First-principles data

| crystal | case | theory | upper cut-off frequency enclosing 50% of the integrated spectral thermal conductivity κ(ω) for 100 nm grains [cm⁻¹] | upper cut-off frequency enclosing 90% of the integrated spectral thermal conductivity κ(ω) for 100 nm grains [cm⁻¹] |
|---|---|---|---|---|
| diindium pentatelluride(I) | at T = 300 K | r2SCAN+rVV10 | 32 | 71 |